DFT results

When Pd₇Cd intermetallic (Fm3̄m, cubic) (-2.4% biaxial strain in the (110) plane) is calculated with HSE06, the calculated band gap is 0.0 eV.